| Compound | Symmetry | Method | Result |
|---|---|---|---|
| LaRh2As2 | I4/mmm | DFT (r2SCAN) | unit cell volume (Z = 2) 191.0 Å³ |
| NbTeSeI2 | P1 | r2SCAN+D4 | unit cell volume 326.6 Å³; number of atoms in the cell 10 |
| Co6USc3Ge2 | P3m1 | hybrid DFT (HSE06) | conventional cell volume 166.0 Å³; number of formula units Z 1; volume per atom 13.84 Å³ |
| Cs3Au2Cl2Br3 | I4/mmm | DFT-PBEsol | unit-cell volume 706.9 Å³; number of atoms in the cell 20 |
| CuAu-ordered Ga2PAs | - | DFT-PBEsol | volume of the conventional unit cell 85.33 Å³; number of formula units Z 1; volume per atom 21.33 Å³ |
| FeNi | R-3m | DFT (r2SCAN) | volume of the unit cell (hexagonal axes, 6 atoms) 67.26 Å³ |
| Al3MnSb3Se | R3m | hybrid DFT (HSE06) | unit-cell volume (hexagonal axes) 685.9 Å³; number of formula units Z 3 |
| SnCdK2S4 | I-4 | r2SCAN+D3(BJ)-ATM | volume of the conventional unit cell (Z = 2) 450.0 Å³ |
| Li2Mo3N2S4 | Cm | r2SCAN+rVV10 | unit cell volume (Z = 2) 296.1 Å³ |
| PtCuGa3 | P3m1 | r2SCAN+rVV10 | cell volume (5 atoms) 78.20 Å³ |
| MnP-type IrSi | - | DFT-PBEsol | unit cell volume (8 atoms) 112.4 Å³ |
| Ga3Fe12Ge | Imm2 | PET-OMat-S (machine-learned potential) | volume of the unit cell 387.8 Å³; number of formula units Z 2 |
| Al8Co | I4/mmm | DFT (r2SCAN) | conventional cell volume (18 atoms) 267.0 Å³; volume per atom 14.83 Å³ |
| Zr3ScN | Cmcm | DFT-PBE | volume of the conventional unit cell 386.6 Å³; number of formula units Z 4 |
| OsThH6 | R-3m | PBEsol+SOC | cell volume (hexagonal axes) 199.5 Å³; number of formula units Z 3 |
| Ti2TaSiC4 | P3m1 | DFT (r2SCAN) | cell volume V (8 atoms) 101.2 Å³; volume per atom 12.65 Å³ |
| SrH2PbO2BrCl | Cm | DFT-PBEsol | cell volume V 290.1 Å³; number of formula units Z 2 |
| MoSSe | Cm | rVV10 | unit cell volume (18 atoms) 358.4 Å³; volume per atom 19.91 Å³ |
| Sn3HgPb2Se6 | C2/m | MACE-MPA-0 (machine-learned potential) | volume of the conventional unit cell (Z = 2) 688.5 Å³; volume per atom 28.69 Å³ |
| LaIrGe3 | I4mm | DFT (r2SCAN) | unit cell volume (10 atoms) 199.8 Å³; volume per atom 19.98 Å³ |
| AgZn2F5 | Cmcm | PET-MAD-S 1.6 (machine-learned potential) | volume of the conventional unit cell 410.6 Å³; number of atoms in the cell 32 |
| Mn3MgNa4F12 | Cmmm | PBE+U | unit cell volume 570.4 Å³; number of formula units Z 2 |
| AgPdY2 | Fm-3m | DFT-PBEsol | unit cell volume 348.9 Å³; number of formula units Z 4; volume per atom 21.81 Å³ |
| Sc2HfAlC | P4/mmm | DFT (r2SCAN) | unit cell volume (5 atoms) 89.40 Å³; volume per atom 17.88 Å³ |